Calculated properties

We ran r2SCAN on Zr2FeCo5B2 [P4/mbm] and found that its total magnetic moment is 7.09 μB per formula unit.
When NiPdAu2 [P4/mmm] is calculated with r2SCAN, the total magnetic moment is 0.00 μB per formula unit.
We ran r2SCAN on Hf4CoBi2 [I4/mcm] and found that its total magnetic moment is 0.00 μB per formula unit.
When calcite-type iron borate [R-3c] is calculated with r2SCAN+rVV10, the total magnetic moment is 0.00 μB per formula unit.
When WVSe4 [Cmmm] is calculated with PBE (remark: another spin order may be lower), the total magnetic moment is 0.69 μB per formula unit.
When spinel Lu2CdS4 is calculated with r2SCAN, the total magnetic moment is 0.00 μB per formula unit.
We ran r2SCAN on barium magnesium orthosilicate [I-4] and found that its total magnetic moment is 0.00 μB per formula unit.
We ran r2SCAN on Lu8Al7SbO24 [P-1] and found that its total magnetic moment is 0.00 μB per formula unit.
When Zr3Si3TeSe2 [Pmmn] is calculated with r2SCAN+rVV10, the total magnetic moment is 0.00 μB per formula unit.
We ran r2SCAN on ScGaO2 [C2/m] and found that its total magnetic moment is 0.00 μB per formula unit.
When Ni2Cu [P-3m1] is calculated with LDA, the total magnetic moment is 0.75 μB per formula unit.
We ran PBE+U on low-temperature orthorhombic La2NiO4 and found that its total magnetic moment is 0.00 μB per formula unit.
When MnTaBr6 [Pnnm] is calculated with r2SCAN+U+rVV10 (remark: the magnetic order is undecided), the total magnetic moment is 4.0 μB per formula unit.
When Ta2VMnCo2 [C2/m] is calculated with optB88-vdW (remark: another spin order may be lower), the total magnetic moment is 1.22 μB per formula unit.
When Li2MnO2 [Ibca] is calculated with r2SCAN+U, the total magnetic moment is 0.00 μB per formula unit.
When BaAlBO4 [R3c] is calculated with r2SCAN, the total magnetic moment is 0.00 μB per formula unit.